{"compound": "SrSmSbS4", "space_group": "Pnma, no. 62", "method": "r²SCAN+rVV10", "remark": "4f moments left out", "net magnetic moment [μB per atom]": 0.00}
{"compound": "CsK2OsO4", "space_group": "I-4m2", "method": "DFT-r2SCAN", "net magnetic moment [μB per atom]": 0.00}